CaTiSi2Se6 in R3 by DFT (r2SCAN) -> V/N 25.9 Å3/atom
Hf2Te5 in P21/m by r2SCAN+rVV10 -> ρ 7.72 g/cm³, ΔE vs. competing phases 18 meV per atom, E_coh 4.53 eV atom⁻¹, total DOS at the Fermi energy 0.02 per eV per atom
rhombohedral aluminum trichloride (AlCl3) in R-3, no. 148, atomically thin sheet, layer count 4 by HSE06+D3 -> energy of cleavage 0.15 J/m²
orthorhombic LaAl2AmO6 in Imm2, no. 44 by DFT (r2SCAN) -> Js 0.65 T
orthorhombic zirconium monosilicide (ZrSi) in Pnma, no. 62 by DFT (r2SCAN) -> G-modulus 97.0 GPa, Young's modulus 239 GPa, Poisson's ratio (μ) 0.23, ρ 5.62 g/cm³, B 149 GPa, universal anisotropy index A^U 0.33 [lab value: ZrSi (FeB type, Pnma): density = 5.66 g/cm³]
Hf3WSi2C6 in P3m1 by hybrid DFT (HSE06) (remark: doubtful: it includes the strain energy of another functional's geometry) -> formation energy per atom 0.04 eV atom⁻¹
Ba3SrGe2Te8 in Pm by DFT (r2SCAN) -> ρ 5.176 g/cm³, average distance from each atom to its closest neighbor 2.840 Å, lattice parameter a 7.730 Å, unit-cell edge length b 7.693 Å, lattice constant c 9.438 Å, angle β between the conventional lattice vectors a and c 107.8 °
triclinic Gd6IrCl10 in P-1, no. 2 by r2SCAN+rVV10 -> V/N 28.1 Å3/atom
rhombohedral V2CuC in R3m, no. 160 by PET-OMAD-S (machine-learned potential) -> lowest q = 0 optical phonon frequency ν_opt (minus sign if imaginary) 125.5 cm-1
orthorhombic Ho2RuB6 in Pbam, no. 55 by DFT (r2SCAN) -> DOS(EF) 0.085 per eV per atom
tetragonal BaCdSbF in P4/nmm, no. 129, electron transport by HSE06 + spin-orbit coupling -> thermopower at 600 K for a doping level of 1e+18 cm⁻³ -447 μV/K, thermopower at 600 K for a doping level of 1e+19 cm⁻³ -255 μV/K, thermopower at 600 K for a doping level of 1e+20 cm⁻³ -83 μV/K
PbSb2O6-type strontium metaantimonate in P-31m, no. 162 by DFT (r2SCAN) -> bulk modulus B 102 GPa
trigonal Sm2O2Se in P-3m1, no. 164 by DFT (r2SCAN) -> mean longitudinal optical phonon energy 50 meV
Fe4Pt5Al in P4/mmm by DFT (r2SCAN) -> number of electrons in occupied 3d states per Fe atom 6.5, Fe 3d-band center vs. EF (occupied states) -3.36 eV, number of electrons in occupied 5d states per Pt atom 9.0, Pt 5d-band center vs. EF (occupied states) -4.03 eV, number of electrons in occupied 3p states per Al atom 2.3, Al 3p-band center vs. EF (occupied states) -5.49 eV
orthorhombic ZrVAl in Imma, no. 74 by DFT (r2SCAN) -> plasma frequency 2.27 eV, root mean square (RMS) electron velocity on the Fermi surface 2.41 ×10⁵ m/s, resistivity–mean free path product (ρλ) 25.0 ×10⁻¹⁶ Ω m², minimum plasma frequency 1.75 eV, largest principal plasma frequency 2.83 eV, best-axis ρλ 17.4 ×10⁻¹⁶ Ω m²
tetragonal IrPtGe4 in I41/amd, no. 141 by DFT (r2SCAN) -> DOS(EF) 0.20 per eV per atom
CuAuO2 in R-3m by DFT (r2SCAN) -> Vzz(Cu) 0.25 ×10²¹ V/m², electric field gradient asymmetry η at the copper nucleus 0.70, Cu quadrupolar coupling constant CQ (absolute value) 1.31 MHz, highest Cu NQR frequency 0.704 MHz, Vzz(O) 6.36 ×10²¹ V/m², electric field gradient asymmetry η at the oxygen nucleus 0.08
rhombohedral strontium fluorotitanate (SrTiF6) in R-3m, no. 166, ε_biax = -2.25% in the (0001) plane by MACE-MPA-0 (machine-learned potential) -> V/N 13.5 Å3/atom
triclinic C16H20AuN4NaO4S6 in P-1, no. 2 by r2SCAN+rVV10 -> single-crystal elastic constant C24 -11.9 GPa, single-crystal elastic constant C25 -0.6 GPa, single-crystal elastic constant C26 7.0 GPa, single-crystal elastic constant C34 -0.1 GPa, single-crystal elastic constant C35 -0.3 GPa, single-crystal elastic constant C36 -1.3 GPa
hexagonal Sc4C2SbSe in P-6m2, no. 187 by PBEsol + spin-orbit coupling -> Drude plasma frequency 3.2 eV, root mean square electron velocity on the Fermi surface 0.54 ×10⁶ m/s, ω_log 9.7 meV, Allen–Dynes root-mean-square phonon frequency ω2 21 meV, electron-phonon coupling constant λ times mean square phonon energy 150 meV², energy below which phonons contribute 50% of the EPC constant λ 7.3 meV
monoclinic Sr6PoSe5 in C2/m, no. 12 by r2SCAN+rVV10 -> Vzz(Po) -0.84 ×10²¹ V/m², electric field gradient asymmetry η at the polonium nucleus 0.09
orthorhombic Li2PbCdF8 in Cmmm, no. 65 by hybrid DFT (HSE06) -> calculated E_gap 3.96 eV
kesterite Cu2ZnGeS4 in I-4, Cu on Zn's site, in the growth that favours it most by r2SCAN with HSE06 band edges (remark: further charges may be stable) -> ΔHf (EF = E_VBM + Eg/2) -0.06 eV
hexagonal Mo4GaSiC2 in P-6m2, no. 187 by DFT (r2SCAN) -> reflectivity for light of wavelength 450 nm 45 %, reflectivity for light of wavelength 550 nm 56 %, reflectivity for light of wavelength 633 nm 61 %, reflectivity for light of wavelength 650 nm 61 %
triclinic SrCr(PO4)2 in P-1, no. 2 by hybrid DFT (HSE06) -> maximum absolute site-projected moment within Cr spheres 1.72 μ_B
trigonal SrYNi2As2 in P-3m1, no. 164 by DFT (r2SCAN) -> avg. Bader charge (Sr) 1.39 e, avg. Bader charge (Y) 1.78 e, avg. Bader charge (Ni) -0.41 e, avg. Bader charge (As) -1.17 e
Zr2Pt2AlSb in I-42d by DFT (r2SCAN) -> mh* (ab plane) 1.6 m_0, hole effective mass along [001] 4.3 m_0
tetragonal Fe4CoPd2Ni in P4/mmm, no. 123 by PBEsol+DMFT -> largest lasting magnetic moment of any d shell in the paramagnetic regime 2.352 μ_B, highest instantaneous on-site magnetic moment of the d electrons 2.656 μ_B
LaMg5Cu2 in Immm by DFT (r2SCAN) -> formation energy per atom -0.11 eV atom⁻¹
film of tetragonal ZrO2(100) on PrNbO4(010) by r2SCAN+rVV10 -> work of separation W_sep 1.62 J/m², minimum distance across the interface d_min 2.21 Å, interface dipole (ID) -0.215 eV
Al2Se3 in P21/c by r2SCAN+rVV10 -> number of electrons in occupied 3p states per Al atom 1.7, number of electrons in occupied 4p states per Se atom 4.6, occupied Se 4p band centre relative to the VBM -2.36 eV
orthorhombic Ti3TaSn2 in Cmmm, no. 65 by DFT (r2SCAN) -> abs. cross section per particle volume (small sphere in water, 400–700 nm) 14 μm²/μm³, abs. cross section per particle volume (small sphere in water, 700–1350 nm) 4.3 μm²/μm³